First-principles data

MoSe4Te4W3 (space group #156) was studied in rev-vdW-DF2, where its unit cell volume equals 275.1 Å³ and its number of atoms in the cell equals 12.

Zr2ReOs (space group Fm-3m) was studied in r2SCAN meta-GGA, where its unit cell volume equals 282.2 Å³ and its number of atoms in the cell equals 16.

Within GGA-PBEsol, AlV2 (space group #139) is found to have a unit cell volume (6 atoms) of 82.91 Å³.

Within r2SCAN meta-GGA, In4AlGaP2As4 (space group Cm) is found to have a unit cell volume (Z = 2) of 615.6 Å³.

Al2As8GaIn5 (space group #6) was studied in PET-OMat-S (machine-learned potential), where its unit cell volume equals 435.8 Å³, its number of formula units Z equals 1 and its volume per atom equals 27.24 Å³.

Within r2SCAN+rVV10, Cr4K4SeTe7 (space group #160) is found to have a unit cell volume (hexagonal axes) of 1338 Å³ and a number of formula units Z of 3.

Within MACE-MPA-0 (machine-learned potential), Ba2NbO6Tl (space group #148) is found to have a unit cell volume (hexagonal axes) of 470.5 Å³ and a number of atoms in the cell of 30.

Within vdW-DF-C09, AsSbSr3 (space group #221) is found to have a unit cell volume (Z = 1) of 190.7 Å³.

CaSbS2Br (space group C2/m) was studied in r2SCAN+rVV10, where its unit cell volume (Z = 4) equals 531.6 Å³ and its volume per atom equals 26.58 Å³.

As (space group I213) was studied in r2SCAN+rVV10, where its unit cell volume equals 187.9 Å³ and its number of atoms in the cell equals 8.

Within r2SCAN meta-GGA, AlFeGa (space group #107) is found to have a unit cell volume (6 atoms) of 74.92 Å³ and a volume per atom of 12.49 Å³.

MgTe4Y2 (space group #166) was studied in DFT-LDA, where its unit cell volume (hexagonal axes, Z = 3) equals 633.4 Å³.

CsK3S2 (space group P-4m2) was studied in r2SCAN+rVV10, where its unit cell volume equals 216.7 Å³, its number of formula units Z equals 1 and its volume per atom equals 36.12 Å³.

CaClCsFH (space group #47) was studied in PET-MAD-S 1.6 (machine-learned potential), where its unit cell volume (5 atoms) equals 120.4 Å³.

Al7Rh (space group #123) was studied in vdW-DF, where its unit cell volume (Z = 1) equals 128.4 Å³ and its volume per atom equals 16.05 Å³.

Within EAM (force field), TiW (space group #65) is found to have a unit cell volume of 67.16 Å³ and a number of formula units Z of 2.